Calculated properties

[r²SCAN+rVV10] amorphous niobium silicon germanium oxide (Si/(Nb+Si+Ge) = 0.23, Ge/(Nb+Si+Ge) = 0.1) (remark: a learned potential made the glass): density = 3.609 g/cm³, Young's modulus = 63.0 GPa, mean coordination of the cations = 4.98, mean bond length = 1.867 Å, formation energy = -2.75 eV/atom
[r²SCAN with spin-orbit coupling, by independent particles and with the shift to HSE06's gap, at long wavelengths] Cd3Te2S (P3m1), gap: HSE06, wavelength: 589, thickness: 500: long-wave refractive index by independent particles with spin-orbit coupling = 2.62, long-wave birefringence by independent particles with spin-orbit coupling = 0.023
[DFT (r2SCAN)] tetragonal Ce2SnH2 (I4/mmm), 119Sn nuclear gamma resonance (NGR) spectrum: isomer shift against CaSnO3 or SnO2 (Sn) = 1.88 mm/s, quadrupole splitting (Sn) = -0.56 mm/s, field gradient Vzz (Sn) = 6.74 ×10²¹ V/m², field gradient's asymmetry (Sn) = 0.00
[DFT (r2SCAN)] Na3Ca2SbS6 (C2/m): hole mass (at 16° from the normal to the ab plane) = 1.2 m_e, hole mass (along b) = 2.9 m_e, hole mass (at 16° from a) = 4.6 m_e
[r²SCAN+U] triclinic TlMn(BO3)2 (P-1): Neel temperature = 27 K, mean field temperature = 45 K, Curie Weiss temperature = 3.5 K, magnon bandwidth = 9.2 meV, fastest magnon speed = 2.5 km/s, slowest magnon speed = 0.65 km/s
[DFT (r2SCAN)] tetragonal Tb2CuAl (P4/mmm): density = 7.66 g/cm³, energy above competing phases = 34 meV/atom, states at Fermi level = 0.66 per eV per atom
[DFT (r2SCAN)] Bi2Ti3(PO4)6 (R3): nearest neighbours (P–O) = 1.50 Å, nearest neighbours (Ti–O) = 1.84 Å, nearest neighbours (Bi–O) = 2.12 Å
[r²SCAN+rVV10] Sr4PdBi8 (Pmm2): mean Bader charge (Sr) = 1.37 e, mean Bader charge (Pd) = -0.69 e, mean Bader charge (Bi) = -0.60 e
[DFT (r2SCAN)] Sc6Fe2Co (Immm): net magnetic moment = 0.4 μB per atom
[DFT (r2SCAN)] monoclinic Na2SiN2 (C2/m) (remark: without LO-TO splitting): highest zone-center phonon frequency = 1276 cm⁻¹
[DFT (r2SCAN)] cubic Ca4AgIn12 (Im-3m): states at the Fermi level = 0.44 per eV per atom
[hybrid DFT (HSE06)] K2HgPaI6 (R3): computed band gap = 3.1 eV